Formula  Space group  Functional  Result
Li$_4$CoCuIn$_2$  R3m, #160  MACE-MPA-0 (machine-learned potential)  conventional cell volume (hexagonal axes, 24 atoms) 373.6 Å³
TlBaAl3O6  P-43m  r2SCAN  unit-cell volume 873.0 Å³; number of formula units Z 4
Er$_2$MgZr  Fm$\bar{3}$m, #225  r2SCAN  cell volume V 427.4 Å³; number of atoms in the cell 16
RbInSe$_2$  C2/m, #12  SevenNet-l3i5 (machine-learned potential)  unit cell volume 238.3 Å³; number of formula units Z 2; volume per atom 29.79 Å³